Simulation summary

When CuBe2GaTe4 (I-42m) (at 300 kelvin) is calculated with r2SCAN+rVV10, the κph ∥ a is 22 W/m-K, the lattice contribution to the b-axis thermal conductivity is 22 W/m-K and the κL along c is 19 W/m-K.

When Mg2ZnF6 (P-3m1) (at 300 kelvin) is calculated with DFT (r2SCAN), the lattice thermal conductivity κL is 4.1 W/m-K, the monoisotopic lattice thermal conductivity is 4.1 W/m-K, the κL at 100 nm grain size is 3.2 W/m-K, the lattice thermal diffusivity is 1.3 mm²/s, the isochoric volumetric heat capacity is 3.04 MJ/(m³ K) and the anharmonic phonon line width in % of frequency (heat-capacity-weighted average) is 2.2.

When Ca2AgF6 (P-1) (at 300 kelvin) is calculated with DFT (r2SCAN), the lattice thermal conductivity κL is 2.9 W/m-K, the monoisotopic lattice thermal conductivity is 2.9 W/m-K, the κL at 100 nm grain size is 2.4 W/m-K, the lattice thermal diffusivity is 1.1 mm²/s, the isochoric volumetric heat capacity is 2.69 MJ/(m³ K) and the anharmonic phonon line width in % of frequency (heat-capacity-weighted average) is 4.8.

We ran r2SCAN+U on BaFeRhO6 (P312) (at 600 kelvin) and found that its lattice thermal conductivity κL is 2.9 W/m-K, its monoisotopic lattice thermal conductivity is 2.9 W/m-K, its κL at 100 nm grain size is 2.5 W/m-K, its lattice thermal diffusivity is 1.1 mm²/s, its isochoric volumetric heat capacity is 2.72 MJ/(m³ K) and its anharmonic phonon line width in % of frequency (heat-capacity-weighted average) is 3.5.

When Cu4CoGe2S7 (C2) (at 300 kelvin) is calculated with DFT (r2SCAN), the κph ∥ a is 8.0 W/m-K, the lattice contribution to the b-axis thermal conductivity is 7.8 W/m-K and the κL along c is 8.0 W/m-K.

We ran DFT (r2SCAN) on alpha-Sm2S3 (at 600 kelvin) and found that its lattice thermal conductivity κL is 1.4 W/m-K, its monoisotopic lattice thermal conductivity is 1.4 W/m-K, its κL at 100 nm grain size is 1.2 W/m-K, its lattice thermal diffusivity is 0.79 mm²/s, its isochoric volumetric heat capacity is 1.77 MJ/(m³ K) and its anharmonic phonon line width in % of frequency (heat-capacity-weighted average) is 4.5.

We ran DFT (r2SCAN) on ZnV2O6 (P-1) (at 600 kelvin) and found that its κph ∥ a is 2.0 W/m-K, its lattice contribution to the b-axis thermal conductivity is 2.0 W/m-K and its κL along c is 2.3 W/m-K.

When BaCuSi2P3 (P21/m) (at 300 kelvin) is calculated with DFT (r2SCAN), the lattice thermal conductivity κL is 1.7 W/m-K, the monoisotopic lattice thermal conductivity is 1.7 W/m-K, the κL at 100 nm grain size is 1.3 W/m-K, the lattice thermal diffusivity is 1.0 mm²/s, the isochoric volumetric heat capacity is 1.65 MJ/(m³ K) and the anharmonic phonon line width in % of frequency (heat-capacity-weighted average) is 1.7.

We ran DFT (r2SCAN) on CdAl4As4S (R3m) (at 600 K) and found that its lattice thermal conductivity κL is 8.5 W/m-K, its monoisotopic lattice thermal conductivity is 8.5 W/m-K, its κL at 100 nm grain size is 5.3 W/m-K, its lattice thermal diffusivity is 4.9 mm²/s, its isochoric volumetric heat capacity is 1.73 MJ/(m³ K) and its anharmonic phonon line width in % of frequency (heat-capacity-weighted average) is 1.4.

When Ba2CaSi4B2O14 (I-42m) (at 600 K) is calculated with DFT (r2SCAN), the κph ∥ a is 1.6 W/m-K, the lattice contribution to the b-axis thermal conductivity is 1.6 W/m-K and the κL along c is 1.2 W/m-K.

We ran r2SCAN+U on Fe2TiO5 (C2/c) (at 300 K) and found that its κph ∥ a is 5.1 W/m-K, its lattice contribution to the b-axis thermal conductivity is 4.9 W/m-K and its κL along c is 5.2 W/m-K.

When chopinite Mg3(PO4)2 (P21/c) (at 600 K) is calculated with DFT (r2SCAN), the κph ∥ a is 3.3 W/m-K, the lattice contribution to the b-axis thermal conductivity is 4.8 W/m-K and the κL along c is 3.6 W/m-K.